crystal & symmetry & method & remark & result \\
\hline
Dy$_{2}$FeC$_{4}$ & Ibam & DFT (r2SCAN) & - & cell volume V (Z = 4) 358.1 Å³ \\
KBiHf$_{2}$Se$_{6}$ & P4/mmm & DFT (PBE) & - & unit cell volume 283.9 Å³; number of atoms in the cell 10 \\
Co$_{4}$B$_{6}$O$_{13}$ & I-43m & r²SCAN+U & - & volume of the unit cell (46 atoms) 420.0 Å³ \\
Mg2Hg4TeSe5 & Cm & PET-OMat-S (machine-learned potential) & - & unit cell volume 732.6 Å³; number of formula units Z 2 \\
LuHTe & P-6m2 & DFT (PBE) & - & unit cell volume 55.35 Å³; number of atoms in the cell 3; volume per atom 18.45 Å³ \\
lithium monophosphide & P2$_{1}$/c & DFT (r2SCAN) & - & cell volume (Z = 8) 250.7 Å³ \\
K$_{5}$PS & P4/mmm & DFT (r2SCAN) & - & volume of the conventional unit cell (Z = 1) 224.8 Å³; volume per atom 32.11 Å³ \\
InAlSe3 & Cm & SCAN & - & volume of the conventional unit cell 488.7 Å³; number of formula units Z 4; volume per atom 24.43 Å³ \\
Li$_{2}$AuBi & Cmcm & DFT (r2SCAN) & - & cell volume (16 atoms) 339.0 Å³ \\
BaYZn4 & Immm & HISS & doubtful: it relaxed to a cell whose proportions differ from the given one's by over 8% & unit cell volume (Z = 2) 291.5 Å³ \\
Zr$_{4}$LiAg & P4/mmm & DFT (r2SCAN) & - & unit cell volume 128.8 Å³; number of formula units Z 1; volume per atom 21.46 Å³ \\
BaPdP2O7 & P-1 & DFT (r2SCAN) & - & cell volume (22 atoms) 319.4 Å³; volume per atom 14.52 Å³ \\
HfTi$_{5}$N$_{6}$ & P2/m & MS2 & - & volume of the unit cell 118.1 Å³; number of atoms in the cell 12; volume per atom 9.842 Å³ \\
FeCoGa2 & P21 & SevenNet-l3i5 (machine-learned potential) & - & unit cell volume (8 atoms) 104.0 Å³; volume per atom 13.00 Å³ \\
TbNi12ZnIn2 & No. 25 & DFT (PBE) & - & unit cell volume 210.7 Å³; number of atoms in the cell 16; volume per atom 13.17 Å³ \\
NiPtS$_{2}$ & Pmna & hybrid DFT (HSE06) & - & conventional cell volume 138.2 Å³; number of formula units Z 2; volume per atom 17.27 Å³ \\
dichromium pentafluoride & C2/c & r²SCAN+U+rVV10 & - & unit cell volume 348.3 Å³; number of atoms in the cell 28; volume per atom 12.44 Å³ \\
ErAsSe & Pnma & r²SCAN+rVV10 & - & unit cell volume (12 atoms) 257.2 Å³ \\
Lu$_{4}$AlGa$_{3}$O$_{12}$ & R3 & MACE-MPA-0 (machine-learned potential) & - & unit cell volume (hexagonal axes) 698.7 Å³; number of atoms in the cell 60; volume per atom 11.64 Å³ \\
Li3B2Cl9 & P21 & r²SCAN+rVV10 & - & unit cell volume 664.4 Å³; number of formula units Z 2 \\
manganese(II) tellurite & Pnma & DFT (PBEsol) & - & cell volume V (20 atoms) 248.2 Å³; volume per atom 12.41 Å³ \\
CsTlSe & P4/nmm & MS-B86bl & - & unit cell volume 246.9 Å³; number of atoms in the cell 6 \\
rock-salt rubidium iodide & - & PET-OMat-S (machine-learned potential) & - & unit-cell volume 420.7 Å³; number of formula units Z 4 \\
TaRuNiCu & I-4m2 & r²SCAN-L & - & cell volume V 108.7 Å³; number of atoms in the cell 8 \\
NiAs-type PtSn & P63/mmc & r²SCAN+rVV10 & - & cell volume 80.20 Å³; number of atoms in the cell 4 \\
HfInZn & P4/nmm & DFT (r2SCAN) & - & unit cell volume 125.2 Å³; number of formula units Z 2 \\
BaLiPt & P4/nmm & PET-MAD-S 1.6 (machine-learned potential) & - & unit-cell volume (6 atoms) 147.8 Å³ \\
HfNb2CN2 & C2/m & MACE-MPA-0 (machine-learned potential) & - & unit-cell volume (12 atoms) 136.6 Å³ \\
AgCu2Bi & Pmmn & N12 & doubtful: it relaxed to a cell whose proportions differ from the given one's by over 8% & cell volume V 139.7 Å³; number of atoms in the cell 8; volume per atom 17.47 Å³ \\
PdIr$_{3}$Ge$_{4}$ & Pm & PET-OMat-S (machine-learned potential) & - & volume of the unit cell (8 atoms) 129.2 Å³; volume per atom 16.16 Å³ \\
GaCrTiO$_{6}$ & P4$_{2}$nm & r²SCAN+U & - & volume of the unit cell 177.7 Å³; number of formula units Z 2 \\
Y5CS4 & I4/m & DFT (PBEsol) & - & volume of the conventional unit cell 392.4 Å³; number of formula units Z 2 \\